Q: What does DFT-r2SCAN give for Er2Ni12As7 [P-6, #174]?
A: The L* is 74, the redness (a*) is 2, the CIE 1976 b* coordinate is 7 and the C*_ab is 7.

Task: estimate the DFT-r2SCAN result for SrCuZn11 [C2/m].
Answer: ⟨q_Bader⟩(Sr) 1.29 e, ⟨q_Bader⟩(Cu) -0.31 e and ⟨q_Bader⟩(Zn) -0.09 e

Q: What does DFT-r2SCAN give for Y4Ga2O9 [P2_1/c, #14]?
A: The root-mean-square displacement of Y along one axis at 298 K is 0.069 Å, the root-mean-square displacement of Ga along one axis at 298 K is 0.066 Å and the root-mean-square displacement of O along one axis at 298 K is 0.085 Å.

Task: estimate the DFT-PBEsol result for CsRb3S2 [P-4m2, #115].
Answer: electron band mass 0.34 m_0

Task: estimate the DFT-r2SCAN result for MgRu2O5 [Cm, #8].
Answer: net magnetization 0.00 μ_B/atom

Q: What does r2SCAN+rVV10 give for the (1 1 0) surface of Rb5Zr4F21 [P2_1, #4]?
A: The surface energy σ is 0.37 J m-2.

Task: estimate the HSE06 + spin-orbit coupling result for Sr3Al2P4 [C2/c, #15].
Answer: Seebeck coefficient α (undoped, direction of maximum σ, T = 900 K) 588 uV/K, undoped Seebeck coefficient along the second-best conducting direction at 900 K -260 uV/K and S (undoped, third-best conducting axis, 900 K) -341 uV/K

Task: estimate the r2SCAN with HSE06's shift result for amorphous 88Ta2O5-12Lu2O3 (mol%) (remark: a learned potential made the glass).
Answer: calculated optical band gap E_g from the Tauc plot 4.640 eV and refractive index n at λ = 633 nm 2.118